DFT results

At the BEEF-vdW level, trigonal copper thorium bromide Cu2ThBr6 (space group P-31m, #162) shows a lowest optical-branch frequency at the BZ center (negative for an imaginary mode) of -44.74 1/cm.